Calculated properties

[r²SCAN] Cs₃Na₂O₁₈Ti₈ in Cm: unit cell volume = 912.6 Å³, number of atoms in the cell = 62, volume per atom = 14.72 Å³
[PET-MAD-S 1.6 (machine-learned potential)] CuGaSTe in I2₁2₁2₁: unit cell volume (16 atoms) = 363.7 Å³
[r²SCAN] CrMn₂O₂P₂Sr₂ in I4/mmm: unit cell volume (18 atoms) = 300.8 Å³
[PBEsol] Mo₂Si₈VW in Cmm2: unit cell volume = 314.9 Å³, number of atoms in the cell = 24, volume per atom = 13.12 Å³
[PET-OMat-S (machine-learned potential)] anti-La2O3-type magnesium nitride: unit cell volume (5 atoms) = 58.84 Å³
[LDA+SOC] S₂SeSr₄Te in Cmmm: unit cell volume = 460.5 Å³, number of formula units Z = 2, volume per atom = 28.78 Å³
[MACE-MPA-0 (machine-learned potential)] InGa2Al2Sb5 in Imm2: unit cell volume = 619.8 Å³, number of formula units Z = 2
[PET-OMAD-S (machine-learned potential)] PdSi in P4/nmm: unit cell volume (Z = 2) = 55.91 Å³
[PET-OMat-S (machine-learned potential)] Pd₂Si (palladium silicide) in Immm: unit cell volume (Z = 2) = 86.26 Å³
[r2SCAN+rVV10] As₂O₂S in Pc: unit cell volume = 1278 Å³, number of formula units Z = 12
[HSE06] AlCNb₂ in R3̄m: unit cell volume (hexagonal axes) = 175.8 Å³, number of formula units Z = 3
[r²SCAN] zinc-blende InSb in F-43m: unit cell volume (Z = 4) = 282.1 Å³